Calculated properties

r²SCAN run on CaBiSe3 (C2/m, monoclinic) finished: cell volume V (Z = 4) = 627.3 Å³
r2SCAN+rVV10 run on Bi4Au2O9 (P-42_1c, tetragonal) finished: cell volume = 451.2 Å³, number of formula units Z = 2
PBE+D3(BJ) run on Al5Sb4As (R3m, rhombohedral) finished: unit cell volume (hexagonal axes) = 837.7 Å³, number of formula units Z = 3, volume per atom = 27.92 Å³
r²SCAN run on Ba2Zn2GeSi (P4mm, tetragonal) finished: unit cell volume = 156.5 Å³, number of formula units Z = 1
OFR2 run on CrB2 (P6_3/mmc, hexagonal) finished: volume of the unit cell (Z = 4) = 93.22 Å³, volume per atom = 7.768 Å³
r²SCAN run on Bi2MoO6 (Cmce) finished: unit cell volume = 481.7 Å³, number of atoms in the cell = 36, volume per atom = 13.38 Å³
HSE run on CuV2O6 (P-1) finished: conventional cell volume = 118.3 Å³, number of formula units Z = 1
SevenNet-l3i5 (machine-learned potential) run on B2 RuAl (Pm-3m, cubic) finished: volume of the unit cell (2 atoms) = 27.14 Å³, volume per atom = 13.57 Å³
PET-OMat-S (machine-learned potential) run on Sc2O3 (C2/m, monoclinic) finished: volume of the conventional unit cell (20 atoms) = 246.6 Å³, volume per atom = 12.33 Å³
r2SCAN+rVV10 run on ZnTe (P4_2/mnm, tetragonal) finished: conventional cell volume = 236.6 Å³, number of atoms in the cell = 8, volume per atom = 29.58 Å³
r²SCAN run on Cu4Cd2TiSnSe4Te4 (Amm2) finished: volume of the unit cell = 853.2 Å³, number of formula units Z = 2
GGA-PBEsol run on KAgC2N2 (R-3m, rhombohedral) finished: unit-cell volume (hexagonal axes, Z = 3) = 414.2 Å³
r2SCAN+U+rVV10 run on Cu2CoSbO5 (P-1) finished: unit cell volume (18 atoms) = 221.2 Å³
r²SCAN run on PbB2HfSe6 (R-3, rhombohedral) finished: volume of the conventional unit cell (hexagonal axes, 30 atoms) = 758.9 Å³
rev-vdW-DF2 run on Sn2Ge2Se3Te (Pm, monoclinic) finished: volume of the unit cell = 215.9 Å³, number of atoms in the cell = 8
GGA-PBE run on NaCa4AsO3 (P-6m2) finished: volume of the conventional unit cell = 213.9 Å³, number of atoms in the cell = 9, volume per atom = 23.76 Å³
r²SCAN run on TaMoN2 (P-6m2, hexagonal) finished: volume of the unit cell = 41.79 Å³, number of atoms in the cell = 4
HSE run on La2Pr2O4Se3 (Amm2, orthorhombic) finished: unit cell volume (22 atoms) = 457.8 Å³
r²SCAN run on Sc3Zr2Ni2 (C2/m) finished: volume of the unit cell = 275.2 Å³, number of atoms in the cell = 14
PET-OMAD-S (machine-learned potential) run on Ti2CSi (P2_1/m, monoclinic) finished: unit cell volume = 100.9 Å³, number of formula units Z = 2, volume per atom = 12.61 Å³
r²SCAN run on Rb2NbVO6 (P2_1/m, monoclinic) finished: unit cell volume = 357.2 Å³, number of formula units Z = 2, volume per atom = 17.86 Å³
rMS-RPBEl run on PdNi2AgIn2 (Cmmm, orthorhombic) finished: unit cell volume (12 atoms) = 214.6 Å³, volume per atom = 17.88 Å³
HSE03 run on Al5N2P3 (R3m) finished: unit-cell volume (hexagonal axes) = 483.1 Å³, number of formula units Z = 3
r²SCAN run on TbZnSbO (P4/nmm, tetragonal) finished: unit cell volume (Z = 2) = 156.6 Å³